Ta4GaC3 (space group P63/mmc) | DFT-r2SCAN | total magnetic moment per atom: 0.00 Bohr magnetons per atom
Ta2TiO6 (space group #12), ordering with C2/m symmetry, 67% of pairs unlike | DFT (LDA) | total magnetic moment per atom: 0.12 Bohr magnetons per atom
CrRh3 (space group Pm-3m), -2% biaxial strain in the (001) plane | DFT (LDA) | total magnetic moment per atom: 0.26 Bohr magnetons per atom
CsOs2As2 (space group #139) | DFT-r2SCAN | total magnetic moment per atom: 0.00 Bohr magnetons per atom
Y5Zn2Sn (space group #140) | DFT-r2SCAN | total magnetic moment per atom: 0.00 Bohr magnetons per atom
IrN2 (iridium pernitride) (space group #14) | r2SCANh | total magnetic moment per atom: 0.00 Bohr magnetons per atom
vysotskite (palladium sulfide) (space group #84) | r2SCANh | total magnetic moment per atom: 0.00 Bohr magnetons per atom
Rb2LiPuF6 (space group #225) | r2SCAN+U | total magnetic moment per atom: 0.50 Bohr magnetons per atom